First-principles data

## Bi2 O8 Sb1 V1 (space group #82), superlattice with a 1 + 1 repeat
HSE06 hybrid DFT results
theoretical density: 7.537 g/cm3
average nearest-neighbor distance: 1.904 Å
lattice parameter a: 5.240 Å
c: 11.53 Å
mean interatomic distance between vanadium and its 4 nearest neighbouring atoms: 1.722 Å
mean interatomic distance between antimony and its 4 nearest neighbouring atoms: 1.887 Å

## L10 TiGa (space group #123)
r2SCAN meta-GGA results
theoretical density: 6.33 g/cm3
cohesive energy (E_coh): 4.29 eV/atom
electronic DOS g(E_F): 0.611 per eV per atom

## amorphous Ge22Sn12Te66
r2SCAN+rVV10 results
remark: a learned potential made the glass
mass per unit volume: 5.68 g/cm3

## Mo1 O12 P3 Ti1 (space group #9)
r2SCAN meta-GGA results
theoretical density: 3.06 g/cm3
formation energy ΔE_cp relative to the most competing phases: 22 meV per atom
cohesive energy (E_coh): 5.69 eV/atom

## amorphous TaSiOx (Ta:Si = 56:44)
r2SCAN+rVV10 results
remark: a learned potential made the glass
density (d): 5.160 g/cm3
E-modulus: 76.816 GPa
avg. CN of cations: 4.787
mean bond length: 1.818 Å
formation energy E_f: -2.985 eV/atom

## C2 Mg1 N4 Zn1 (space group #122)
r2SCAN+rVV10 results
theoretical density: 2.66 g/cm3
formation energy ΔE_cp relative to the most competing phases: 68 meV per atom
cohesive energy (E_coh): 5.17 eV/atom

## Ag1 Cd1 La1 P2 (space group #156)
r2SCAN meta-GGA results
theoretical density: 6.21 g/cm3
formation energy ΔE_cp relative to the most competing phases: -22 meV per atom
cohesive energy (E_coh): 3.77 eV/atom

## amorphous GaGeOx (Ga:Ge = 75:25)
r2SCAN+rVV10 results
remark: a learned potential made the glass
mass per unit volume: 4.98 g/cm3